Simulation summary

[HSE03] parkerite-type Ni₃Bi₂Se₂, neutral Bi vacancy defect (VBi) (site 1 of 2), 28-atom host supercell: density of states within about 0.4 eV of the Fermi level = 0.239 states/eV per atom
[HSE06] Ta₄Cr₃C₇ (tantalum chromium carbide) (space group R3, no. 146), Ta-site Ti (TiTa) (site 1 of 2), 1/8 substitution (remark: doubtful: the cell isn't fully relaxed): density of states within about 0.4 eV of the Fermi level = 0.121 states/eV per atom, spin polarisation near the Fermi level = -4.98 %, net spin moment of the cell = 16.41 μB, largest spin moment on one atom = 2.577 μB